DFT results

triclinic C14H26N2O12Zn (space group P-1) by r2SCAN+rVV10 => elastic modulus c11 22.4 GPa, elastic modulus c12 9.2 GPa, elastic modulus c13 14.1 GPa, elastic modulus c22 36.3 GPa, elastic modulus c23 31.2 GPa, elastic modulus c33 64.6 GPa
trigonal VMnAs2 (space group P-3m1) by r²SCAN => elastic modulus c11 139 GPa, elastic modulus c12 65.2 GPa, elastic modulus c13 58.7 GPa, elastic modulus c33 166 GPa, elastic modulus c44 93.8 GPa, elastic modulus c14 -2.9 GPa
ScTi4N6 (space group Cmcm) by r²SCAN => elastic modulus c11 572 GPa, elastic modulus c12 130 GPa, elastic modulus c13 136 GPa, elastic modulus c22 499 GPa, elastic modulus c23 140 GPa, elastic modulus c33 362 GPa
monoclinic Na3Mg2RuO6 (space group C2/m) by r²SCAN => elastic modulus c46 5.1 GPa
orthorhombic NiRhSn2 (space group Pnnm) by r²SCAN => elastic modulus c44 27.8 GPa, elastic modulus c55 83.5 GPa, elastic modulus c66 85.7 GPa
tetragonal BaMgPt2Zn (space group I-4m2) by r²SCAN => elastic modulus c11 110 GPa, elastic modulus c12 50.2 GPa, elastic modulus c13 69.9 GPa, elastic modulus c33 119 GPa, elastic modulus c44 33.8 GPa, elastic modulus c66 29.2 GPa
orthorhombic CaYAuSi3 (space group Fmmm) by r²SCAN => elastic modulus c11 222 GPa, elastic modulus c12 36.4 GPa, elastic modulus c13 78.9 GPa, elastic modulus c22 122 GPa, elastic modulus c23 40.9 GPa, elastic modulus c33 218 GPa
monoclinic HfZr5N5 (space group C2/m) by r²SCAN => elastic modulus c44 119 GPa, elastic modulus c55 141 GPa, elastic modulus c66 114 GPa, elastic modulus c15 -13.6 GPa, elastic modulus c25 4.2 GPa, elastic modulus c35 7.2 GPa
orthorhombic MnFe(PO4)2 (space group Pmn2_1) by r2SCAN+U => elastic modulus c44 51.6 GPa, elastic modulus c55 31.7 GPa, elastic modulus c66 29.3 GPa
tetragonal ScZrRuRh (space group P4mm) by r²SCAN => elastic modulus c11 280 GPa, elastic modulus c12 122 GPa, elastic modulus c13 101 GPa, elastic modulus c33 288 GPa, elastic modulus c44 60.0 GPa, elastic modulus c66 64.3 GPa
Li7Sn2 (space group Cmmm) by r²SCAN => elastic modulus c11 56.8 GPa, elastic modulus c12 20.0 GPa, elastic modulus c13 12.5 GPa, elastic modulus c22 68.1 GPa, elastic modulus c23 -7.0 GPa, elastic modulus c33 84.0 GPa
Nb2NiRuSn2 (space group I-42d) by r²SCAN => elastic modulus c11 269 GPa, elastic modulus c12 111 GPa, elastic modulus c13 110 GPa, elastic modulus c33 267 GPa, elastic modulus c44 70.5 GPa, elastic modulus c66 70.1 GPa
LaNi2P4 (space group I4/mmm) by r²SCAN => elastic modulus c11 221 GPa, elastic modulus c12 66.1 GPa, elastic modulus c13 89.6 GPa, elastic modulus c33 213 GPa, elastic modulus c44 50.8 GPa, elastic modulus c66 47.8 GPa
orthorhombic K3AsSe4 (space group Pnma) by r2SCAN+rVV10 => elastic modulus c44 9.1 GPa, elastic modulus c55 7.7 GPa, elastic modulus c66 15.2 GPa
tetragonal TaNbSi2P2 (space group P4mm) by r²SCAN => elastic modulus c11 335 GPa, elastic modulus c12 94.9 GPa, elastic modulus c13 86.4 GPa, elastic modulus c33 420 GPa, elastic modulus c44 66.5 GPa, elastic modulus c66 157 GPa
tetragonal Zr2IrPt3Si4 (space group P-4m2) by r²SCAN => elastic modulus c11 307 GPa, elastic modulus c12 161 GPa, elastic modulus c13 141 GPa, elastic modulus c33 346 GPa, elastic modulus c44 87.5 GPa, elastic modulus c66 140 GPa
triclinic vanadium tetrachloride (space group P-1) by r2SCAN+U+rVV10 => elastic modulus c24 -0.6 GPa, elastic modulus c25 -0.2 GPa, elastic modulus c26 0.8 GPa, elastic modulus c34 -0.3 GPa, elastic modulus c35 0.9 GPa, elastic modulus c36 -0.1 GPa
monoclinic strontium pyroborate (space group P2_1/c) by r²SCAN => elastic modulus c44 27.5 GPa, elastic modulus c55 34.2 GPa, elastic modulus c66 35.6 GPa, elastic modulus c15 -7.5 GPa, elastic modulus c25 -10.1 GPa, elastic modulus c35 -30.0 GPa
rhombohedral Sr2LaBiO6 (space group R-3) by r²SCAN => elastic modulus c11 204 GPa, elastic modulus c12 95.2 GPa, elastic modulus c13 62.9 GPa, elastic modulus c33 154 GPa, elastic modulus c44 44.8 GPa, elastic modulus c14 -13.2 GPa
TeSe2 (space group C2/m) by r2SCAN+rVV10 => elastic modulus c11 22.8 GPa, elastic modulus c12 10.9 GPa, elastic modulus c13 12.7 GPa, elastic modulus c22 72.3 GPa, elastic modulus c23 22.6 GPa, elastic modulus c33 40.6 GPa
monoclinic MnInSn2S5 (space group P2_1) by r2SCAN+rVV10 => elastic modulus c44 21.1 GPa, elastic modulus c55 3.1 GPa, elastic modulus c66 9.6 GPa, elastic modulus c15 -0.2 GPa, elastic modulus c25 -2.3 GPa, elastic modulus c35 6.5 GPa
orthorhombic Y4Al3Sn (space group Pmm2) by r²SCAN => elastic modulus c11 119 GPa, elastic modulus c12 52.3 GPa, elastic modulus c13 30.6 GPa, elastic modulus c22 95.9 GPa, elastic modulus c23 41.3 GPa, elastic modulus c33 144 GPa
rhombohedral Pd3Ga2S2 (space group R-3m) by r²SCAN => elastic modulus c11 114 GPa, elastic modulus c12 67.2 GPa, elastic modulus c13 64.6 GPa, elastic modulus c33 149 GPa, elastic modulus c44 34.2 GPa, elastic modulus c14 -9.7 GPa
tetragonal Mg2ZrNi (space group P4mm) by r²SCAN => elastic modulus c11 109 GPa, elastic modulus c12 49.6 GPa, elastic modulus c13 48.8 GPa, elastic modulus c33 70.0 GPa, elastic modulus c44 51.5 GPa, elastic modulus c66 37.5 GPa